First-principles data

amorphous SiO1.61N0.26
functional: r2SCAN+rVV10
remark: a learned potential made the glass
density: 2.366 g cm⁻³
modulus of elasticity: 93.5 GPa
average coordination number of the cations: 3.99
avg. bond length: 1.643 Å
per-atom formation energy: -2.64 eV per atom

calcium platinum lead oxide (CaPtPb2O6) (Cmmm, orthorhombic), uniaxial strain ∥ [100]: +3%
functional: DFT-r2SCAN
frequency of the lowest Γ-point optical mode (negative values denote imaginary frequencies): 63.58 cm-1

CNTi4 (P21/c, monoclinic), (001) surface plane, top layer 2 Ti, then CN
functional: DFT-r2SCAN
surface energy σ: 2.79 J/m^2

intermetallic Ti4TaRu (C2/m, monoclinic)
functional: DFT-PBEsol
enthalpy of formation: -0.25 eV per atom

intermetallic Sr2MgSn8 (P4/mmm, tetragonal)
functional: DFT-r2SCAN
interband ε2 at 0.5 eV: 135
interband ε2 at 0.75 eV: 87
interband ε2 at 1 eV: 58
interband ε2 at 1.25 eV: 40
interband ε2 at 1.5 eV: 26
interband ε2 at 2 eV: 15

Ag2HgGeSe3Te (Cm)
functional: DFT-PBEsol
frequency of the lowest Γ-point optical mode (negative values denote imaginary frequencies): 16.70 cm-1

Al4AsInP4 (Imm2, orthorhombic), (010) surface plane, 7.9 Å slab
functional: DFT-r2SCAN
computed lowest direct bandgap: 1.619 eV

ScRu2 (P63/mmc), (10-11) surface, ending in Ru over ScRu and, on the other side, ending in ScRu over Sc
functional: DFT-r2SCAN
mean specific surface energy: 2.37 J/m^2
average tensile surface stress (τ11 + τ22)/2: 2.7 N/m

MgTi2Ir5B2 (P4/mbm)
functional: DFT-r2SCAN
magnetic moment: 0.00 μB per atom

barium manganese indium selenide (Ba2MnInSe5) (Cmc21, orthorhombic)
functional: r2SCAN+rVV10
stiffness coefficient c44: 7.1 GPa
stiffness coefficient c55: 24.9 GPa
stiffness coefficient c66: 21.7 GPa

Ca2Cu (Pnma)
functional: DFT-r2SCAN
Drude plasma energy: 3.5 eV
rms Fermi velocity: 0.46 ×10⁶ m/s
logarithmic average phonon frequency ω_log: 11 meV
α²F(ω)/ω-weighted RMS phonon energy: 14 meV
electron-phonon coupling constant λ times mean square phonon energy: 35 meV²
median phonon energy weighted by α²F(ω)/ω: 13 meV

CaMnO8S2 (P-3m1, trigonal)
functional: r2SCAN+U
shortest S–O bond length: 1.46 Å
shortest Mn–O bond length: 2.15 Å
shortest Ca–O bond length: 2.49 Å